Within DFT (r2SCAN), Sr2ZnTeO6 [I4/m] is found to have a highest hole effective mass in any crystal direction of 2.619 m0 and a splitting between the top two valence bands at the VBM of 0.31 eV.

NaKSb₂S₄ [P1] was studied in r2SCAN+rVV10, where its ρ equals 3.48 g/cm^3, its decomposition energy (negative if stable) equals 47 meV/atom and its cohesive energy Ec equals 3.29 eV/atom.